GGA-PBEsol gives InLaLi2O4 (No. 121) a minimum optical phonon frequency ω_min at the Γ point (imaginary modes negative) of 152.0 1/cm, an ε∞ (isotropic average) of 4.421, a directionally averaged long-wavelength refractive index of 2.103 and a signed birefringence (nε − nω) of 0.015.